Simulation summary

Boltzmann equation in PET-MAD, on a structure that the potential relaxed and DFT didn't predicts that ZnIn2SnP4 (space group P-42m) (temperature: 300) has a mean LTC at 300 K (phonon Boltzmann equation, machine-learned force field) of 41.13 W/m·K, a κph at 300 K along the most thermally conductive direction, from the BTE using a machine learning potential (MLP) of 42.53 W/m·K, a κL along the lowest-κ direction at 300 K (MLIP, BTE) of 40.44 W/m·K, a ratio of largest to smallest principal lattice thermal conductivity at 300 K from the phonon Boltzmann equation with a machine-learnt potential of 1.05, an average lattice thermal conductivity without isotope scattering at 300 K from the Boltzmann transport equation with a machine-learned interatomic potential of 44.06 W/m·K and a mean ratio of phonon linewidth to phonon frequency at 300 K from the Boltzmann equation with MLIP force constants of 0.38 %. Boltzmann equation in PET-MAD, on a structure that the potential relaxed and DFT didn't gives SnPN3 (space group No. 4) (temperature: 300) a mean LTC at 300 K (phonon Boltzmann equation, machine-learned force field) of 11.01 W/m·K, a κph at 300 K along the most thermally conductive direction, from the BTE using a machine learning potential (MLP) of 14.00 W/m·K, a κL along the lowest-κ direction at 300 K (MLIP, BTE) of 8.82 W/m·K, a ratio of largest to smallest principal lattice thermal conductivity at 300 K from the phonon Boltzmann equation with a machine-learnt potential of 1.59, an average lattice thermal conductivity without isotope scattering at 300 K from the Boltzmann transport equation with a machine-learned interatomic potential of 11.18 W/m·K and a mean ratio of phonon linewidth to phonon frequency at 300 K from the Boltzmann equation with MLIP force constants of 1.36 %.